Simulation summary

CaInAlF₆ [P312] was studied in HSE06, where its cell volume (Z = 1) equals 157.3 Å³ and its volume per atom equals 17.48 Å³. WSSe [P3m1] was studied in r²SCAN+D3(BJ), where its cell volume (Z = 4) equals 230.3 Å³. Within optB86b-vdW, ZrMo₂O₈ (zirconium(IV) molybdate) [C2/m] is found to have a cell volume (22 atoms) of 326.0 Å³. Within GFN1-xTB (tight binding), W₂Mo₂S₅Se₃ [P3m1] (remark: doubtful: it relaxed to a cell whose proportions differ from the given one's by over 8%) is found to have a cell volume (12 atoms) of 215.8 Å³. V2AuGe [P-1] was studied in r2SCAN, where its cell volume equals 958.7 Å³ and its number of formula units Z equals 16. Within r2SCAN, K₃Mg₂F₇ [I4/mmm] is found to have a cell volume (Z = 2) of 332.2 Å³. Within HSE12, Y₂LuAuZn₂ [P3̄m1] is found to have a cell volume (6 atoms) of 136.2 Å³. Within optB88-vdW, MgZr₂Al [I4/mmm] is found to have a cell volume (Z = 2) of 165.5 Å³.